DFT results

ScInS3 [Cmc21] by HSE06+D3 → frequency of the highest optical mode at Γ calculated with the HSE06 hybrid functional, neglecting LO–TO splitting 368 cm⁻¹, strongest IR line intensity normalized to the sum of all IR intensities, calculated with HSE06 30 %, HSE06 integrated intensity of the strongest infrared band 778 km/mol per formula unit, HSE06 total integrated infrared absorption intensity per unit volume 24.55 km/mol per Å³
NiO₃Te [Pnma, no. 62] by HSE06 → frequency of the highest optical mode at Γ calculated with the HSE06 hybrid functional, neglecting LO–TO splitting 719 cm⁻¹, HSE06 integrated intensity of the strongest infrared band 659 km/mol per formula unit, HSE06 total integrated infrared absorption intensity per unit volume 63.62 km/mol per Å³, strongest IR line intensity normalized to the sum of all IR intensities, calculated with HSE06 18 %